First-principles data

Ti-Co-Ni-Al compound TiCoNiAl2 (Pm), 1 + 1 superlattice; PBEsol+DMFT; linear specific heat coefficient γ: 19.210 mJ/(mol K²)
niobium germanide (Nb3Ge2) (P4/mbm); PBEsol+DMFT; linear specific heat coefficient γ: 8.600 mJ/(mol K²)
Fe-Cu-Al compound FeCu2Al4 (Fmmm); PBEsol+DMFT; linear specific heat coefficient γ: 10.934 mJ/(mol K²)
Ca-Mg-Cu compound Ca3MgCu2 (C2/m); DFT (r2SCAN); energy above the convex hull: 44 meV atom⁻¹; cohesive energy E_c: 2.69 eV atom⁻¹; electronic density of states at the Fermi level N(E_F): 0.63 per eV per atom; Sommerfeld constant without mass enhancement: 8.94 mJ/(mol K²); density ρ: 2.67 g/cm3
CrIr3 (Pm-3m), +3% uniaxial strain along [111]; PBEsol+DMFT; linear specific heat coefficient γ: 19.784 mJ/(mol K²)
palladium nickel indium antimonide (PdNi2InSb) (P3m1), +1% biaxial strain in the (0001) plane; PBEsol+DMFT; linear specific heat coefficient γ: 8.250 mJ/(mol K²)
Ta2PtSe2S4 (C2/m); r²SCAN+rVV10; energy above the convex hull: 34 meV atom⁻¹; cohesive energy E_c: 5.42 eV atom⁻¹; electronic density of states at the Fermi level N(E_F): 0.14 per eV per atom; Sommerfeld constant without mass enhancement: 2.97 mJ/(mol K²); density ρ: 7.52 g/cm3; spin-orbit-corrected formation energy per atom: -0.909 eV atom⁻¹
barium calcium aluminum germanide (Ba2Ca3Al3Ge4) (P-62m); DFT (r2SCAN); energy above the convex hull: 21 meV atom⁻¹; cohesive energy E_c: 3.65 eV atom⁻¹; electronic density of states at the Fermi level N(E_F): 0.66 per eV per atom; Sommerfeld constant without mass enhancement: 18.6 mJ/(mol K²); density ρ: 3.85 g/cm3
nickel platinum germanide (Ni8Pt2Ge) (C2/m); DFT (r2SCAN); energy above the convex hull: 39 meV atom⁻¹; cohesive energy E_c: 4.88 eV atom⁻¹; electronic density of states at the Fermi level N(E_F): 1.00 per eV per atom; Sommerfeld constant without mass enhancement: 26.0 mJ/(mol K²); density ρ: 12.04 g/cm3; spin-orbit-corrected formation energy per atom: -0.110 eV atom⁻¹
ordered Ba0.5Ca0.5Zn (Amm2); DFT (r2SCAN); energy above the convex hull: 54 meV atom⁻¹; cohesive energy E_c: 1.95 eV atom⁻¹; electronic density of states at the Fermi level N(E_F): 0.71 per eV per atom; Sommerfeld constant without mass enhancement: 3.34 mJ/(mol K²); density ρ: 4.08 g/cm3
silver telluride (Ag3Te) (I4/mmm); DFT (r2SCAN); energy above the convex hull: 105 meV atom⁻¹; cohesive energy E_c: 2.69 eV atom⁻¹; electronic density of states at the Fermi level N(E_F): 0.16 per eV per atom; Sommerfeld constant without mass enhancement: 1.48 mJ/(mol K²); density ρ: 9.06 g/cm3; spin-orbit-corrected formation energy per atom: 0.034 eV atom⁻¹
thallium selenide (Tl2Se5) (I4/m); DFT (r2SCAN); minimum optical phonon frequency ω_min at the Γ point (imaginary modes negative): 27.45 1/cm; directionally averaged linear coefficient of thermal expansion (CTE) at room temperature: 16.02 ×10⁻⁶ K⁻¹; CTE perpendicular to c at room temperature: 19.16 ×10⁻⁶ K⁻¹; c-axis coefficient of thermal expansion (CTE) at room temperature: 9.744 ×10⁻⁶ K⁻¹; Grüneisen γ(300 K): 0.659; C_p at room temperature: 171.43 J/(mol K)
calcium tin telluride (CaSn5Te6) (C2/m); r²SCAN+rVV10; constant-volume heat capacity at 50 K: 190 J/(mol K); constant-volume heat capacity at 100 K: 262 J/(mol K); constant-volume heat capacity at 200 K: 289 J/(mol K); constant-volume heat capacity at 298 K: 294 J/(mol K); constant-volume heat capacity at 600 K: 298 J/(mol K); constant-volume heat capacity at 1000 K: 299 J/(mol K)
In9SnTe6 (I4/m); r²SCAN+rVV10; energy above the convex hull: 91 meV atom⁻¹; cohesive energy E_c: 2.88 eV atom⁻¹; electronic density of states at the Fermi level N(E_F): 0.28 per eV per atom; Sommerfeld constant without mass enhancement: 10.6 mJ/(mol K²); density ρ: 6.64 g/cm3; spin-orbit-corrected formation energy per atom: -0.232 eV atom⁻¹
W-Co-Ru-Ir compound WCoRuIr (Pmmm); DFT (r2SCAN); energy above the convex hull: 115 meV atom⁻¹; cohesive energy E_c: 6.62 eV atom⁻¹; electronic density of states at the Fermi level N(E_F): 0.48 per eV per atom; Sommerfeld constant without mass enhancement: 4.52 mJ/(mol K²); density ρ: 16.56 g/cm3; spin-orbit-corrected formation energy per atom: -0.087 eV atom⁻¹
strontium zinc gallium silicide (Sr4Zn2GaSi5) (P-6m2); DFT (r2SCAN); energy above the convex hull: 42 meV atom⁻¹; cohesive energy E_c: 3.51 eV atom⁻¹; electronic density of states at the Fermi level N(E_F): 0.33 per eV per atom; Sommerfeld constant without mass enhancement: 9.5 mJ/(mol K²); density ρ: 4.04 g/cm3